Simulation summary

Task: estimate the r2SCAN result for SmCu2Ge2 in No. 139 (remark: 4f moments left out).
Answer: magnetic moment per formula unit 0.00 μB

Q: What does r2SCAN+rVV10 give for RbB2F7 in No. 7?
A: The magnetic moment per formula unit is 0.00 μB.

Task: estimate the r2SCAN result for Ag2ZnSiS4 in No. 82.
Answer: magnetic moment per formula unit 0.00 μB

Q: What does PBE give for BaB6 in Pm-3m?
A: The magnetic moment per formula unit is 0.00 μB.

Task: estimate the LDA result for Mg2Sc2Co in No. 139 (remark: other calculations of this phase find no net moment).
Answer: magnetic moment per formula unit 0.63 μB

Task: estimate the r2SCANh result for PdGe11O24 in No. 1.
Answer: magnetic moment per formula unit 0.00 μB

Q: What does r2SCAN+rVV10 give for CuCd2InS4 in No. 121?
A: The magnetic moment per formula unit is 0.00 μB.

Q: What does HSE06 give for Mn4FeGa in No. 12 (remark: other calculations of this phase find no net moment)?
A: The magnetic moment per formula unit is 19.63 μB.

Q: What does r2SCAN+rVV10 give for γ-Pb3V2O8?
A: The magnetic moment per formula unit is 0.00 μB.

Q: What does r2SCAN give for half-Heusler TiPdGe?
A: The magnetic moment per formula unit is 0.00 μB.

Task: estimate the r2SCAN result for BaTi5GaN2 in No. 63.
Answer: magnetic moment per formula unit 0.08 μB

Q: What does r2SCAN+U+rVV10 give for Mn3Si2O9 in No. 8 (remark: the magnetic order is undecided)?
A: The magnetic moment per formula unit is 3.00 μB.

Q: What does PW91 give for MnCoPt3Ni3 in No. 25 (remark: another spin order may be lower)?
A: The magnetic moment per formula unit is 8.70 μB.

Q: What does r2SCAN+rVV10 give for Al(OH)2F·2H2O in No. 58?
A: The magnetic moment per formula unit is 0.00 μB.

Q: What does HSE06+D3 give for CsMnBr3 in No. 194 (remark: in its own antiferromagnetic order)?
A: The magnetic moment per formula unit is 0.00 μB.

Task: estimate the LDA result for MnFe2Al in No. 225 (remark: not the ground state).
Answer: magnetic moment per formula unit 2.02 μB

Q: What does r2SCAN give for Na2CrF6 in No. 136 (remark: the magnetic order is undecided)?
A: The magnetic moment per formula unit is 2.00 μB.

Q: What does r2SCAN give for VTc in No. 221?
A: The magnetic moment per formula unit is 0.00 μB.

Q: What does PBE give for BaNi2PAs in P4mm?
A: The magnetic moment per formula unit is 0.4 μB.

Q: What does r2SCAN give for Pb2ScSbO6 in No. 146?
A: The magnetic moment per formula unit is 0.00 μB.

Task: estimate the r2SCAN result for SrHfV2O8 in No. 2.
Answer: magnetic moment per formula unit 0.00 μB

Q: What does r2SCAN give for MnSc24Se24S23 in No. 1 (remark: the magnetic order is undecided)?
A: The magnetic moment per formula unit is 5.00 μB.

Q: What does r2SCAN give for YPt6In2 in No. 160?
A: The magnetic moment per formula unit is 0.00 μB.

Task: estimate the r2SCAN+rVV10 result for Sb4Te3Se3 in No. 8.
Answer: magnetic moment per formula unit 0.00 μB

Q: What does HSE06 give for NpS in Fm-3m (remark: another spin order may be lower)?
A: The magnetic moment per formula unit is 4.01 μB.

Q: What does HSE06 give for BaFe2O4 in No. 182?
A: The magnetic moment per formula unit is 0.00 μB.

Task: estimate the PBEsol result for RhNi3 in No. 194.
Answer: magnetic moment per formula unit 3.01 μB

Task: estimate the r2SCAN result for AlPO4 in No. 15.
Answer: magnetic moment per formula unit 0.00 μB

Q: What does revTPSS give for CrRh2Sn in No. 139?
A: The magnetic moment per formula unit is 0.00 μB.

Q: What does r2SCAN give for SrAuGe in I41md?
A: The magnetic moment per formula unit is 0.00 μB.

Task: estimate the r2SCAN+rVV10 result for Ag32Sn7TcSe32 in No. 8 (remark: the magnetic order is undecided).
Answer: magnetic moment per formula unit 0.00 μB

Q: What does r2SCAN give for CoPO4 in No. 152?
A: The magnetic moment per formula unit is 0.00 μB.